First-principles data

We ran r²SCAN+rVV10 shifted to the HSE06 gap on orthorhombic TlAgCu₂Br₄ (thallium silver copper bromide) in #23 and found that its n (E ∥ a, λ = 589 nm) is 2.23, its refractive index nb at 589 nm is 2.19 and its refractive index n in the crystallographic c direction at λ = 589 nm is 2.17.
When Cu2MgSiSe4 in I-42m is calculated with r²SCAN shifted to the HSE06 gap, the ordinary refractive index at 589 nm is 2.82 and the refractive index n in the crystallographic c direction at λ = 589 nm is 2.93.
When monoclinic Sr₂LaGa₁₁O₂₀ (strontium lanthanum gallium oxide) in #8 is calculated with r²SCAN shifted to the HSE06 gap, the 589 nm refractive index along an indicatrix axis inclined at 9° to a is 1.82, the refractive index nb at 589 nm is 1.83 and the refractive index approximately perpendicular to (001) at a wavelength of 589 nm is 1.86.
We ran r²SCAN+U+rVV10 shifted to the HSE06 gap on triclinic Na₂CrSnBr₆ (sodium chromium tin bromide) in #1 and found that its refractive index (589 nm, 57° from c) is 2.06, its 589 nm refractive index along an indicatrix axis inclined at 27° to a is 2.08 and its refractive index (589 nm, 35° from c) is 2.08.
We ran r²SCAN shifted to the HSE06 gap+SOC on rhombohedral NaLiPb₂Cl₆ (sodium lithium lead chloride) in #146 and found that its ordinary refractive index at 589 nm is 2.04 and its refractive index n in the crystallographic c direction at λ = 589 nm is 2.00.
When monoclinic C₄H₁₂N₂O₆V₂ in #14 is calculated with r²SCAN+U+rVV10 shifted to the HSE06 gap, the refractive index (589 nm, 5° from c) is 1.78, the refractive index nb at 589 nm is 1.83 and the refractive index at 589 nm for light polarized almost perpendicular to the bc plane is 1.90.
When trigonal NaBaPuCl₆ (sodium barium plutonium chloride) in #163 is calculated with r²SCAN+rVV10 shifted to the HSE06 gap, the ordinary refractive index at 589 nm is 1.64 and the refractive index n in the crystallographic c direction at λ = 589 nm is 1.63.
We ran r²SCAN shifted to the HSE06 gap on tetragonal AgBiW₂O₈ (silver bismuth tungsten oxide) in #82 and found that its ordinary refractive index at 589 nm is 2.31 and its refractive index n in the crystallographic c direction at λ = 589 nm is 2.22.
We ran r²SCAN+rVV10 shifted to the HSE06 gap on orthorhombic C₂H₈Hg₃NSb₃Se₈ in #39 and found that its n (E ∥ a, λ = 589 nm) is 2.98, its refractive index nb at 589 nm is 2.88 and its refractive index n in the crystallographic c direction at λ = 589 nm is 3.00.
We ran r²SCAN+rVV10 shifted to the HSE06 gap on trigonal Nb₃IBr₇ in #156 and found that its ordinary refractive index at 589 nm is 2.54 and its refractive index n in the crystallographic c direction at λ = 589 nm is 2.37.
We ran r²SCAN+rVV10 shifted to the HSE06 gap on triclinic KSbSe₂ in #2 and found that its n(589 nm, E nearly ⊥ ac) is 2.82, its 589 nm refractive index along an indicatrix axis inclined at 10° to a is 3.04 and its refractive index (589 nm, 16° from c) is 3.78.
We ran r²SCAN+U+rVV10 shifted to the HSE06 gap on orthorhombic VBr₂Cl in #63 and found that its n (E ∥ a, λ = 589 nm) is 2.16, its refractive index nb at 589 nm is 2.00 and its refractive index n in the crystallographic c direction at λ = 589 nm is 2.23.